Computed values

PBEsol+SOC run on Hf₃AlN (Cmcm, #63) finished: total e–ph coupling constant = 0.35, relative contribution of the three lowest phonon branches to λ = 18 %, superconducting T_c = 0.11 K, superconducting Tc from anisotropic theory = 0.13 K, McMillan T_c = 0.13 K, Allen–Dynes T_c = 0.13 K